DFT results

a-Ti$_{33.33}$O$_{66.67}$, barium-for-titanium substitution, averaged over sites, E$_{F}$ = E$_{VBM}$, chemical potentials from bcc Ba and ω-Ti
functional: r²SCAN
remark: the same calculation in HSE06 failed its lab check; a learned potential made the glass
formation energy (charge 0): 4.65 eV
formation energy (charge -1): 6.31 eV
formation energy (charge -2): 6.82 eV